Compound, Space group, Method, Remark, Result
CaLaCoNiAl4, "P2_1/m, no. 11", PBEsol, -, unit cell volume 290.7 Å³; number of formula units Z 2; volume per atom 18.17 Å³
Sc2HfIn3, P4/mmm, PBEsol, -, unit cell volume 127.4 Å³; number of atoms in the cell 6; volume per atom 21.23 Å³
In3Al2BN6, "P31m, no. 157", PET-OMat-S (machine-learned potential), -, unit cell volume 147.7 Å³; number of formula units Z 1
Mg2ZnCdSe4, "I-4, no. 82", vdW-DF-C09, -, unit cell volume (16 atoms) 422.1 Å³; volume per atom 26.38 Å³
Ba3TaSn2O9, P4/mmm, MACE-MPA-0 (machine-learned potential), -, cell volume V (Z = 1) 222.1 Å³
SrTiSi2O7, Cmcm, r²SCAN+rVV10, -, unit-cell volume (44 atoms) 541.6 Å³
CdSnGe2O6, R3, rVV10, doubtful: it relaxed to a cell whose proportions differ from the given one's by over 8%, unit-cell volume (hexagonal axes) 395.2 Å³; number of atoms in the cell 30
SrCa2Br6, C2/m, r²SCAN+rVV10, -, cell volume V (Z = 2) 605.0 Å³
Ga5AlN6, P31m, PBE, -, conventional cell volume (12 atoms) 138.8 Å³
VRuAs, "F-43m, no. 216", r2SCAN, -, unit-cell volume 190.1 Å³; number of formula units Z 4; volume per atom 15.84 Å³
La5Co2Al3, "Cmcm, no. 63", r2SCAN, -, unit cell volume (40 atoms) 1019 Å³
ZrNi5As, "P4/mmm, no. 123", r2SCAN, -, unit cell volume 91.43 Å³; number of formula units Z 1
InGaC3N6, R3c, PBEsol, -, volume of the unit cell (hexagonal axes) 839.3 Å³; number of atoms in the cell 66
Ag3Ga3Sn2, "Pmm2, no. 25", PBE, -, volume of the conventional unit cell (Z = 1) 167.5 Å³; volume per atom 20.93 Å³
SrZr(PO4)2, "P-3m1, no. 164", r2SCAN, -, unit-cell volume (12 atoms) 168.6 Å³
HfZr2TiO8, "Cm, no. 8", PBEsol, -, cell volume V 321.5 Å³; number of formula units Z 2